DFT results

- Hf4AlSnC2 [P-6m2]: r2SCAN meta-GGA formation energy -0.8 eV per atom
- NiCoIn$_2$Sb$_2$ [R3m], -1% biaxial strain in the (10-10) plane: PET-OMat-S (machine-learned potential) (remark: without LO-TO splitting) maximum zone-center phonon frequency (no LO-TO splitting) 195 cm⁻¹
- MnCd$_7$Hg$_{24}$Se$_{32}$ [Cm]: r2SCAN+rVV10 (remark: the magnetic order is undecided) magnetization M 0.1 μB per atom
- AgLa$_6$Te$_8$ [R$\bar{3}$]: r2SCAN+rVV10 Bader volume averaged over Ag sites 21.4 Å^3, Bader volume averaged over La sites 24.5 Å^3, Bader volume averaged over Te sites 41.7 Å^3
- Ti$_2$SiC [P4/mmm]: HSE06 hybrid DFT electronic density of states near the Fermi level (within about 0.2 eV) 0.102 states/eV per atom, G$_H$ 99.18 GPa, Hill-averaged Young's modulus 249.2 GPa, elastic constant C$_{11}$ 319.9 GPa, elastic constant C$_{12}$ 128.4 GPa, elastic constant C$_{13}$ 72.20 GPa
- lead thiosilicate [Ama2]: DFT (PBEsol) static dielectric constant ε$_0$ 29
- Ca2SiS4 [Pnma], Al on Si's site, in the growth that favours it most: r2SCAN with HSE06 band edges formation energy E$_f$ of the defect with charge +1 for a Fermi level at the top of the valence band 0.97 eV, formation energy E$_f$ of the defect with charge 0 for a Fermi level at the top of the valence band 1.19 eV, formation energy E$_f$ of the defect with charge -1 for a Fermi level at the top of the valence band 2.11 eV
- IrZr [Cmcm]: r2SCAN meta-GGA root-mean-square band velocity at E$_F$ 6.13 10⁵ m/s, a-axis plasma frequency 5.78 eV, intraband plasma frequency for b-axis polarisation 2.41 eV, ω$_p$,c 3.86 eV
- tin disulfide monolayer on a titanium nitride (100) electrode: r2SCAN+rVV10 with HSE06 band edges (remark: this method failed a lab check: a barrier's change between two contacts, against spectra) electron injection barrier 0.133 eV, hole injection barrier 2.33 eV
- double perovskite IrMgPr$_2$O$_6$: HSE06 hybrid DFT (remark: 4f levels left out) theoretical electronic band gap 1.4 eV
- CrAg$_2$S$_2$F [P$\bar{3}$m1], spins tetrahedral: DFT (PBEsol) theoretical electronic band gap 0.5 eV
- barium magnesium tetrafluoride [Cmc2$_1$], point defect S$_\text{F}$, site 4a at 0 0.08 0.55: HSE06 hybrid DFT (remark: further charges may be stable) (+/3+) level relative to the valence band maximum 2.82 eV, (+/3+) level's depth below the conduction band minimum 6.49 eV, (0/+) level relative to the valence band maximum 3.22 eV, (0/+) level's depth below the conduction band minimum 6.10 eV, (-/0) level relative to the valence band maximum 4.49 eV, (-/0) level's depth below the conduction band minimum 4.82 eV